| compound | symmetry | functional | result |
|---|---|---|---|
| TlCdAsS3 | Cmce | r²SCAN+rVV10 | volume of the conventional unit cell (48 atoms) 1194 Å³ |
| orthorhombic molybdenum mononitride | Pnma, no. 62 | r²SCAN | volume of the conventional unit cell 80.76 Å³; number of atoms in the cell 8 |
| monoclinic Ti$_{5}$C$_{2}$N$_{3}$ | C2/m, no. 12 | r²SCAN | volume of the conventional unit cell (Z = 2) 195.4 Å³ |
| trigonal AuCoAs$_{2}$ | P$\bar{3}$m1, no. 164 | LAK | volume of the conventional unit cell 69.99 Å³; number of formula units Z 1 |
| tetragonal Mg$_{3}$ZnO$_{4}$ | I4/mmm, no. 139 | rigid-ion Morse (force field) | volume of the conventional unit cell 150.5 Å³; number of atoms in the cell 16 |
| monoclinic Zr$_{4}$Cu$_{4}$Si$_{3}$Ge | Pm, no. 6 | r²SCAN+rVV10 | volume of the conventional unit cell 185.7 Å³; number of formula units Z 1 |
| cubic AgIF$_{6}$ | Fm$\bar{3}$m, no. 225 | HSE | volume of the conventional unit cell (Z = 4) 712.3 Å³ |
| orthorhombic FeCo$_{2}$PtNi$_{4}$ | Pmmm, no. 47 | PET-OMat-S (machine-learned potential) | volume of the conventional unit cell (Z = 1) 92.75 Å³ |
| monoclinic YAgCd | C2/m, no. 12 | SCAN+rVV10 | volume of the conventional unit cell 267.9 Å³; number of atoms in the cell 12 |
| monoclinic K$_{2}$Ge$_{2}$SiO$_{7}$ | P2$_{1}$, no. 4 | r²SCAN+rVV10 | volume of the conventional unit cell (Z = 2) 352.3 Å³ |
| orthorhombic Ga$_{2}$In$_{3}$N$_{4}$As | Imm2, no. 44 | MACE-MPA-0 (machine-learned potential) | volume of the conventional unit cell 321.4 Å³; number of formula units Z 2 |
| cubic SnGe | F$\bar{4}$3m, no. 216 | r²SCAN | volume of the conventional unit cell 229.5 Å³; number of atoms in the cell 8 |